At the r²SCAN level, a (0001)-oriented CaCu5-type ThCo5 surface shows a *H2O adsorption energy ΔE from r2SCAN of -0.84 eV.